First-principles data

formula	symmetry	case	theory	remark	result
hexagonal Cu2AlGaO4	No. 187	2/2 superlattice	DFT-PBEsol	-	CBM effective mass 0.65 m₀
triclinic MnCr3P6Te2O24	No. 1	-	r2SCAN+U shifted to the HSE06 gap	-	calculated onset energy in excess of the band gap Eg 0.02 eV; direct absorption onset at α = 10 μm⁻¹ 2.81 eV; α_direct at λ = 589 nm 0.00 per μm; η_max of an ideal 0.5 μm thick solar cell (direct transitions only) 14.6 %
monoclinic BiTe2S6	No. 12	-	vdW-DF-cx	-	volume 24.1 A^3/atom
Rb2UI4F2	C2/m	-	r2SCAN+U	-	size of the spin moment per uranium atom with spin-orbit interaction included 1.48 μ_B; net spin magnetic moment including spin–orbit interaction 1.91 μB per formula unit
monoclinic Na2MgSnSe4	No. 5	-	r2SCAN+rVV10	-	n(Sn 5s) per atom summed over filled states 1.2; centroid of the occupied Sn 5s PDOS (E_VBM = 0) -7.56 eV; n(Sn 5p) per atom summed over filled states 2.1; n(Se 4p) per atom summed over filled states 5.0; centroid of the occupied Se 4p PDOS (E_VBM = 0) -1.54 eV
Ba2YHfO6	Fm-3m	-	DFT-r2SCAN	-	total magnetic moment per atom 0.10 μ_B/atom
orthorhombic Sc7Sb2Te2	No. 44	-	DFT-r2SCAN	-	theoretical density 5.14 g cm⁻³; energy relative to competing phases 69 meV/atom; crystal binding energy relative to isolated atoms 4.36 eV atom⁻¹; DOS(EF) 0.69 per eV per atom
orthorhombic TiVCo	No. 38	-	DFT-r2SCAN	-	n(Ti 3d) per atom summed over filled states 2.9; centroid of the occupied Ti 3d PDOS (EF = 0) -1.66 eV; n(V 3d) per atom summed over filled states 4.0; centroid of the occupied V 3d PDOS (EF = 0) -1.78 eV; n(Co 3d) per atom summed over filled states 7.9; centroid of the occupied Co 3d PDOS (EF = 0) -2.27 eV
CuInSn2	R3m	119Sn Mössbauer spectrum	DFT-r2SCAN	-	mean isomer shift δ with respect to CaSnO3 or SnO2 2.35 mm/s
Al5N2P3	R3m	-	HISS	-	calculated energy band gap 1.17 eV
cubic MnVFeSi	No. 216	1/1 superlattice	DFT (LDA)	not the ground state	average DOS within approximately ±0.4 eV of the Fermi level 1.021 states/eV per atom; spin polarization near the Fermi level 3.06 %; maximum local spin moment 1.810 μ_B
pyroxene-type BiGaO3	-	-	DFT-r2SCAN	-	formation energy from the elements -1.69 eV atom⁻¹
rhombohedral Na4Cd3PuO8	No. 166	-	DFT-r2SCAN	-	CBM effective mass 8.30 m₀
orthorhombic Mg2CoRuAs2	No. 72	-	DFT-r2SCAN	metallic, and in good metals electrons carry most of the heat	B/G ratio 2.04; speed of longitudinal sound waves 5.39 km s⁻¹; shear wave velocity 2.93 km s⁻¹; average sound speed v_avg 3.27 km s⁻¹; Debye characteristic temperature 385 K; glass limit of κ_lat 0.98 W/m-K
hexagonal MgZr4InC2	No. 187	-	WC	-	average DOS within approximately ±0.2 eV of the Fermi level 0.618 states/eV per atom
La3PdIn11	P4/mmm	-	DFT-r2SCAN	-	unscreened plasma frequency 4.49 eV; root-mean-square Fermi velocity 6.64 ×10⁵ m/s; product of resistivity and mean free path 17.6 ×10⁻¹⁶ Ω m²; smallest principal plasma frequency 3.17 eV; maximum plasma energy ħω_p 5.02 eV; ρλ along the most favorable axis 14.4 ×10⁻¹⁶ Ω m²